Calculated properties

| crystal | space group | method | volume of the conventional unit cell [Å³] | number of atoms in the cell |
|---|---|---|---|---|
| Al5 N6 Tl1 Zr12 | P-62m | PET-OMat-S (machine-learned potential) | 403.4 | 24 |
| B1 C1 Lu1 Re2 | Cmcm | LDA | 252.2 | 20 |